Simulation summary

Compound; Symmetry; System; Method; Remark; Unrelaxed formation energy [eV]
tetragonal Ti5Mn4Au; P4/mmm; neutral point defect V_{Ti}, Wyckoff position 2g (0, 0, 0.38), Ti-rich limit; r²SCAN; ends as Mn on Ti's site beside a vacancy of Mn; 2.70